| crystal | symmetry | case | functional | result |
|---|---|---|---|---|
| Cu2Cd3Ca2 | No. 12 | under biaxial strain of -1.6% in the (001) plane | PET-OMat-S (machine-learned potential) | energy relative to the unstrained cell 2.453 meV/atom; mean in-plane stress, positive in tension -1.122 GPa |
| wurtzite GaN | P63mc | +3% biaxial strain in the (10-10) plane, other dimensions held | WC | energy relative to the unstrained cell 27.40 meV/atom; mean in-plane stress, positive in tension 11.80 GPa |
| Y3GaSe2 | Immm | +1% biaxial strain in the (001) plane | PET-OMAD-S (machine-learned potential) | energy relative to the unstrained cell 1.609 meV/atom; mean in-plane stress, positive in tension 1.109 GPa |
| MgNi2Al | P4/mmm | +2.25% uniaxial strain along [110], other dimensions held | MACE-MPA-0 (machine-learned potential) | energy relative to the unstrained cell 4.073 meV/atom; uniaxial stress, positive in tension 4.351 GPa |
| ordered BaHf0.5Zr0.5O3 | No. 123 | under biaxial strain of -2.4% in the (001) plane | PBEsol | energy relative to the unstrained cell 21.71 meV/atom; mean in-plane stress, positive in tension -10.29 GPa |
| YSc5AlN7 | R3m | -3% uniaxial strain along [1-100] | MACE-MPA-0 (machine-learned potential) | energy relative to the unstrained cell 11.56 meV/atom; uniaxial stress, positive in tension -10.89 GPa |
| cassiterite (tin dioxide) | - | +2.4% strain along [100], no Poisson relaxation | PET-OMat-S+D3(BJ) (machine-learned potential) | energy relative to the unstrained cell 4.510 meV/atom; uniaxial stress, positive in tension 4.980 GPa |
| ZnPdO2 | No. 166 | under +3.6% shear between [1-100] and [0001] | MACE-MPA-0 (machine-learned potential) | energy relative to the unstrained cell 1.299 meV/atom; shear stress 0.942 GPa |
| KAuC2 | P42/mmc | -2.4% biaxial strain in the (001) plane | r2SCAN | energy relative to the unstrained cell 22.14 meV/atom; mean in-plane stress, positive in tension -6.295 GPa |
| CsHO | No. 36 | biaxially strained by +3% in the (001) plane, cell otherwise fixed | r2SCAN | energy relative to the unstrained cell 4.421 meV/atom; mean in-plane stress, positive in tension 1.155 GPa |
| iron monoboride | No. 63 | +0.5% uniaxial strain parallel to [010] | CHGNet 0.3.0 (machine-learned potential) | energy relative to the unstrained cell 0.101 meV/atom; uniaxial stress, positive in tension 0.739 GPa |
| ordered SnS1.5Se0.5 | No. 46 | under biaxial strain of -2% in the (001) plane | PET-MAD-S 1.6 (machine-learned potential) | energy relative to the unstrained cell 6.004 meV/atom; mean in-plane stress, positive in tension -1.998 GPa |
| WIn6O12 | No. 148 | under biaxial strain of -0.75% in the (11-20) plane | PBEsol | energy relative to the unstrained cell 1.230 meV/atom; mean in-plane stress, positive in tension -1.893 GPa |
| Cs2TiSe3 | Cmcm | -2% biaxial strain in the (010) plane | PBEsol | energy relative to the unstrained cell 3.819 meV/atom; mean in-plane stress, positive in tension -0.937 GPa |
| AlNiPdTi | No. 187 | under biaxial strain of +2% in the (10-10) plane | EAM (force field) | energy relative to the unstrained cell 3.930 meV/atom; mean in-plane stress, positive in tension 1.906 GPa |
| Ru5Cu3Ni | No. 44 | biaxially strained by +1% in the (001) plane, cell otherwise fixed | MACE-MPA-0 (machine-learned potential) | energy relative to the unstrained cell 4.130 meV/atom; mean in-plane stress, positive in tension 4.934 GPa |
| thortveitite-type scandium pyrogermanate | No. 12 | under biaxial strain of -1.5% in the (100) plane | r2SCAN | energy relative to the unstrained cell 3.562 meV/atom; mean in-plane stress, positive in tension -3.048 GPa |
| CdZnHgSe3 | No. 9 | +2% uniaxial strain parallel to [010] | r2SCAN | energy relative to the unstrained cell 1.717 meV/atom; uniaxial stress, positive in tension 1.027 GPa |
| ordered Mg0.25Hg0.75S0.5Se0.5 | No. 160 | under biaxial strain of +2% in the (0001) plane | MS-B86bl | energy relative to the unstrained cell 5.673 meV/atom; mean in-plane stress, positive in tension 1.681 GPa |
| Zn3Ni4Fe | No. 123 | biaxially strained by +2% in the (001) plane, cell otherwise fixed | SevenNet-l3i5 (machine-learned potential) | energy relative to the unstrained cell 8.844 meV/atom; mean in-plane stress, positive in tension 5.674 GPa |
| AlScCu2Se4 | No. 121 | under biaxial strain of +1.5% in the (001) plane | r2SCAN | energy relative to the unstrained cell 2.276 meV/atom; mean in-plane stress, positive in tension 1.059 GPa |
| VAuF6 | No. 148 | +3% uniaxial strain parallel to [0001] | PBEsol | energy relative to the unstrained cell 0.206 meV/atom; uniaxial stress, positive in tension 0.378 GPa |
| ZnO | F-43m | +2.25% shear strain between [001] and [110] | r2SCAN | energy relative to the unstrained cell 1.345 meV/atom; shear stress 1.492 GPa |
| MnP-type rhodium monoarsenide | - | +0.8% uniaxial strain parallel to [001] | PET-OMAD-S (machine-learned potential) | energy relative to the unstrained cell 0.420 meV/atom; uniaxial stress, positive in tension 1.118 GPa |